amorphous Si0.7Hf0.3O1.71N0.19 on 4H-SiC
functional: r²SCAN
remark: a learned potential made the glass
gate dielectric density: 3.91 g/cm3
optical dielectric constant of the insulator: 2.65

amorphous HfSiO$_{4}$/Si heterojunction
functional: r²SCAN
remark: a learned potential made the glass; this method failed its lab check
gate dielectric density: 5.170 g/cm3
optical dielectric constant of the insulator: 2.932

amorphous B$_{0.8}$Mg$_{0.2}$O$_{1.2}$N$_{0.13}$/GaN heterojunction
functional: r²SCAN
remark: a learned potential made the glass
gate dielectric density: 1.945 g/cm3
optical dielectric constant of the insulator: 2.246

amorphous Mg$_{0.8}$Si$_{0.2}$O$_{1.03}$N$_{0.11}$/4H-SiC heterojunction
functional: r²SCAN
remark: a learned potential made the glass
gate dielectric density: 2.801 g/cm3
optical dielectric constant of the insulator: 2.802

amorphous YO$_{0.91}$N$_{0.39}$/4H-SiC heterojunction
functional: r²SCAN
remark: a learned potential made the glass
gate dielectric density: 4.781 g/cm3
optical dielectric constant of the insulator: 4.551

amorphous Sr$_{0.6}$Si$_{0.4}$O$_{1.4}$/Si heterojunction
functional: r²SCAN
remark: a learned potential made the glass; this method failed its lab check
gate dielectric density: 3.688 g/cm3
optical dielectric constant of the insulator: 2.688

amorphous Ta$_{0.8}$Si$_{0.2}$O$_{2.06}$N$_{0.23}$/Si$_{3}$Ge heterojunction
functional: r²SCAN
remark: a learned potential made the glass; this method failed its lab check
gate dielectric density: 6.323 g/cm3
optical dielectric constant of the insulator: 3.948

amorphous Al0.6Hf0.4O1.7 on SiGe
functional: r²SCAN
remark: a learned potential made the glass; this method failed its lab check
gate dielectric density: 5.740 g/cm3
optical dielectric constant of the insulator: 3.253